Simulation summary

Formula, Symmetry, Case, Functional, Remark, Result
Ag4Ga2ScZr, P-6m2, -, PBEsol, -, N(E) within ~0.2 eV of EF 0.332 states/eV per atom; Hill shear modulus 42.00 GPa; isotropic Young's modulus in the Voigt–Reuss–Hill (VRH) scheme 111.2 GPa; elastic modulus C11 171.0 GPa; elastic modulus C12 92.60 GPa; elastic modulus C13 53.94 GPa
As2S2Se, R3m, +0.5% biaxial strain in the (0001) plane, r2SCAN+D3(BJ), -, V/N 21 A^3/atom
Cs2P3, Fmmm, -, r2SCAN+rVV10, -, distance to the convex hull 0.0 meV/atom; cohesive energy (E_coh) 3.06 eV/atom; theoretical density 3.40 g/cm³
AgGeTm, P-62m, -, r2SCAN, -, interband ε2 at 3 eV 21; interband ε2 at 5 eV 7.4
tetragonal Ba4As2O(001)/rhombohedral Al2O3(11-23) junction, -, -, r2SCAN+rVV10 with HSE06 band edges, -, valence band offset ΔEv (positive if lower in Al2O3) 3.80 eV; conduction band offset ΔEc (positive if lower in Al2O3) -3.26 eV
Mg2STe, I-42d, -, r2SCAN, -, mh* (Fröhlich model) 3.1 m₀; electron Fröhlich mass 0.23 m₀
Be3MgTe4, Pmn21, -, r2SCAN+rVV10, -, theoretical bandgap energy 2.6 eV
AcFeH6K, P3m1, -, PBEsol, -, K0 40 GPa
Sn2Se3Te, Pm, "sheet, 1 layer", r2SCAN+D3(BJ), -, cleaving energy 0.3 J/m²
LaNaO6Ta2, Fm-3m, -, PBEsol, -, V/N 13 A^3/atom
B2Ba2CaPt7, R-3m, -, r2SCAN, -, reflectance at 450 nm 46 %; reflectance at 550 nm 49 %; reflectance at 633 nm 57 %; reflectance at 650 nm 58 %
Zn2GeSiAs4, I-4, "temperature: 300, bands: hse06, carriers: electrons, doping: 19", "strained cells' levels (r2SCAN, without spin-orbit coupling)", -, CBM deformation potential E_def 4.7 eV
half-Heusler ScNiSb, F-43m, -, r2SCAN+rVV10, -, V/N 19 A^3/atom
Al2NiOTi3, Fd-3m, -, r2SCAN, -, plasma energy ħω_p 1.8 eV; rms Fermi velocity 0.17 ×10⁶ m/s; spin-summed Fermi-level DOS 0.53 per eV per atom; λep 0.40; transport electron-phonon coupling constant 0.40; phonon energy at which the cumulative transport electron-phonon coupling reaches half its total 25 meV
LaSi2 on top of InGaP2(001), -, -, r2SCAN with HSE06 band edges, this method failed a lab check: a barrier's change between two contacts on one III–V crystal; this method failed a lab check: a barrier's change between two nitrides or other such compounds on Si or Ge, barrier height ΦBn 0.76 eV; barrier height ΦBp 0.97 eV
Fe2GeSn, Fm-3m, -, WC, -, N(E) within ~0.2 eV of EF 0.571 states/eV per atom; Fermi-surface average of vF 2.167 10⁵ m/s
a-SiNaMgOx (Si:Na:Mg = 54:32:14), -, -, r2SCAN, a learned potential made the glass, static dielectric constant 5.78
AuCsNpTe3, Cmcm, -, r2SCAN+rVV10, -, average volume of cesium atoms by Bader partitioning 37.8 Å³; average volume of gold atoms by Bader partitioning 26.2 Å³; average volume of neptunium atoms by Bader partitioning 21.8 Å³; average volume of tellurium atoms by Bader partitioning 41.4 Å³
CrISe, Cmcm, -, r2SCAN+rVV10, -, net magnetization 0.40 T
niobium-germanium, Cmcm, -, PBEsol+DMFT, -, maximum long-time d-shell magnetic moment in the paramagnetic phase 0.104 μB; highest instantaneous on-site magnetic moment of the d electrons 1.734 μB; quasiparticle mass enhancement factor m*/mb 1.111
ISeY, Pmmn, -, rVV10, -, directional harmonic mean hole mass ⟨1/mh*⟩⁻¹ 0.805 m₀; Hill shear modulus 15.12 GPa; isotropic Young's modulus in the Voigt–Reuss–Hill (VRH) scheme 37.14 GPa; ν (Hill average) 0.228
BMnV, P-62m, -, r2SCAN, -, interband ε2 at 0.5 eV 20; interband ε2 at 0.75 eV 20; interband ε2 at 1 eV 30; interband ε2 at 1.25 eV 36; interband ε2 at 1.5 eV 43; interband ε2 at 2 eV 36
Cl2INY2, C2/m, -, r2SCAN+rVV10, -, average volume of yttrium atoms by Bader partitioning 14.5 Å³; average volume of nitrogen atoms by Bader partitioning 18.1 Å³; average volume of iodine atoms by Bader partitioning 44.1 Å³; average volume of chlorine atoms by Bader partitioning 29.8 Å³
CoNiRu2Si4Sr4, P1, -, HSE06, -, N(E) within ~0.4 eV of EF 0.457 states/eV per atom